Task: estimate the r²SCAN+D3(BJ) result for HfTiSe2Te2 (P3m1, no. 156).
Answer: min. optical phonon freq. at Γ (imag. as negative) 23.02 cm⁻¹

Task: estimate the DFT (PBEsol) result for Heusler HfPd2Sn.
Answer: min. optical phonon freq. at Γ (imag. as negative) 90.64 cm⁻¹

Q: What does MACE-MPA-0 (machine-learned potential) give for K2SrCd2S4 (C2/m) (on the lattice of K2SrZn2S4)?
A: The min. optical phonon freq. at Γ (imag. as negative) is 47.84 cm⁻¹.

Q: What does PET-OMat-S (machine-learned potential) give for Fe2AlSe2 (I4/mmm)?
A: The min. optical phonon freq. at Γ (imag. as negative) is -61.55 cm⁻¹.

Task: estimate the DFT (PBEsol) result for Rb2HfBr6 (I4/m, no. 87).
Answer: min. optical phonon freq. at Γ (imag. as negative) 14.76 cm⁻¹, direction-averaged optical dielectric constant 3.509, directionally averaged long-wavelength refractive index 1.873 and birefringence (ne − no) -0.003

Q: What does rev-vdW-DF2 give for SnCl4 (P-43m, no. 215)?
A: The min. optical phonon freq. at Γ (imag. as negative) is 79.10 cm⁻¹.

Task: estimate the r2SCAN meta-GGA result for SrZn2PbTeSe3 (Pm).
Answer: min. optical phonon freq. at Γ (imag. as negative) 37.98 cm⁻¹

Task: estimate the PET-OMat-S (machine-learned potential) result for Ga3Cu3SeS5 (P31m, no. 157).
Answer: min. optical phonon freq. at Γ (imag. as negative) 30.16 cm⁻¹

Task: estimate the HSE06 hybrid DFT result for MgAgZn (Imma, no. 74).
Answer: min. optical phonon freq. at Γ (imag. as negative) 37.74 cm⁻¹

Q: What does DFT (PBEsol) give for HgSc2SeTe3 (P1)?
A: The min. optical phonon freq. at Γ (imag. as negative) is 24.94 cm⁻¹, the direction-averaged optical dielectric constant is 9.096 and the directionally averaged long-wavelength refractive index is 3.016.

Q: What does MACE-MPA-0 (machine-learned potential) give for MgZn3Se4 (Pm)?
A: The min. optical phonon freq. at Γ (imag. as negative) is 49.55 cm⁻¹.

Q: What does SevenNet-l3i5 (machine-learned potential) give for PbSnSeS (Pmm2) (+2% biaxial strain in the (100) plane)?
A: The min. optical phonon freq. at Γ (imag. as negative) is -113.3 cm⁻¹.

Task: estimate the r2SCAN meta-GGA result for Mo2Ru2CoIrSi6 (Fmm2, no. 42).
Answer: min. optical phonon freq. at Γ (imag. as negative) 119.8 cm⁻¹

Q: What does r2SCAN meta-GGA give for Al3P2As (I-4m2) (+0.5% biaxial strain in the (001) plane)?
A: The min. optical phonon freq. at Γ (imag. as negative) is 118.0 cm⁻¹, the isotropic average of the lattice thermal conductivity tensor at 300 K is 54.75 W/(m K), the κL perpendicular to c at 300 K is 62.87 W/(m K) and the mean phonon thermal conductivity κph at 300 K, excluding phonon-isotope scattering is 54.75 W/(m K).

Q: What does optPBE-vdW give for V2CuGa (Pmmm, no. 47)?
A: The min. optical phonon freq. at Γ (imag. as negative) is 124.7 cm⁻¹.

Q: What does rVV10 give for PtNiS4 (P2/m, no. 10)?
A: The min. optical phonon freq. at Γ (imag. as negative) is 136.1 cm⁻¹.

Task: estimate the r2SCAN meta-GGA result for HfZnIn2 (P4/mmm, no. 123).
Answer: min. optical phonon freq. at Γ (imag. as negative) 104.8 cm⁻¹

Q: What does SevenNet-0 (machine-learned potential) give for HfPd2P2 (P-3m1, no. 164)?
A: The min. optical phonon freq. at Γ (imag. as negative) is 67.09 cm⁻¹.

Q: What does DFT (PBEsol) give for 4H-ZnS?
A: The min. optical phonon freq. at Γ (imag. as negative) is 55.41 cm⁻¹, the isotropic average of the lattice thermal conductivity tensor at 300 K is 34.22 W/(m K), the κL perpendicular to c at 300 K is 34.77 W/(m K), the c-axis lattice thermal conductivity at 300 K is 33.11 W/(m K) and the mean phonon thermal conductivity κph at 300 K, excluding phonon-isotope scattering is 38.69 W/(m K).
As measured, ZnS (F-43m) has a thermal conductivity of 27 W/(m K) (m-ZnS grade) and a thermal conductivity of 27.2 W/(m K) (298 K, multispectral-grade CVD). As measured, ZnS (wurtzite, P63mc) has a thermal conductivity of 27 W/(m K) (in the basal plane).

Q: What does r2SCAN meta-GGA give for Cd5SnS4Te2 (P3m1) (on the lattice of Cd5ZnS4Te2)?
A: The min. optical phonon freq. at Γ (imag. as negative) is -38.51 cm⁻¹.

Q: What does DFT (PBEsol) give for MgRuCuSi (F-43m, no. 216)?
A: The min. optical phonon freq. at Γ (imag. as negative) is 148.8 cm⁻¹, the total EPC strength λ is 0.474 and the electron MFP at 300 K is 6.225 nm.

Task: estimate the DFT (PBEsol) result for NaC2S2 (C2/m, no. 12).
Answer: min. optical phonon freq. at Γ (imag. as negative) 62.97 cm⁻¹, direction-averaged optical dielectric constant 5.088 and directionally averaged long-wavelength refractive index 2.256

Task: estimate the SevenNet-l3i5 (machine-learned potential) result for MgZrPt (P-62m, no. 189).
Answer: min. optical phonon freq. at Γ (imag. as negative) 21.18 cm⁻¹

Q: What does DFT (PBEsol) give for Pb3Zr2SnO9 (P3m1, no. 156)?
A: The min. optical phonon freq. at Γ (imag. as negative) is 15.79 cm⁻¹, the direction-averaged optical dielectric constant is 5.952, the directionally averaged long-wavelength refractive index is 2.440 and the birefringence (ne − no) is -0.043.

Task: estimate the MACE-MPA-0 (machine-learned potential) result for Zn3V2O8 (P-1).
Answer: min. optical phonon freq. at Γ (imag. as negative) 69.63 cm⁻¹

Task: estimate the HSE06+D3(BJ) result for SnSSe (P63mc, no. 186).
Answer: min. optical phonon freq. at Γ (imag. as negative) 31.06 cm⁻¹

Task: estimate the DFT (PBEsol) result for Ga2Al2N3P (P3m1) (at 5 GPa).
Answer: min. optical phonon freq. at Γ (imag. as negative) 71.67 cm⁻¹

Task: estimate the PET-OMat-S (machine-learned potential) result for BaSrZnSb2 (Cmc21, no. 36).
Answer: min. optical phonon freq. at Γ (imag. as negative) 49.24 cm⁻¹, isotropic average of the lattice thermal conductivity tensor at 300 K 1.062 W/(m K) and mean phonon thermal conductivity κph at 300 K, excluding phonon-isotope scattering 1.064 W/(m K)

Task: estimate the DFT-LDA result for PbGeTe4 (I422, no. 97) (ε_biax = +1% in the (001) plane, all other strains zero).
Answer: min. optical phonon freq. at Γ (imag. as negative) -95.03 cm⁻¹

Task: estimate the PET-OMat-S (machine-learned potential) result for ScTiW (Imma).
Answer: min. optical phonon freq. at Γ (imag. as negative) -64.97 cm⁻¹

Task: estimate the DFT (PBEsol) result for AgCuAl2 (I-4m2, no. 119).
Answer: min. optical phonon freq. at Γ (imag. as negative) 114.1 cm⁻¹, phonon-limited basal-plane resistivity at 300 K 8.149 μΩ cm, e-ph resistivity at 300 K (I ∥ c) 10.36 μΩ cm, total EPC strength λ 0.442 and electron MFP at 300 K 9.977 nm

Task: estimate the HSE06 hybrid DFT result for BaZnGa2Al (I-4m2, no. 119).
Answer: min. optical phonon freq. at Γ (imag. as negative) 78.46 cm⁻¹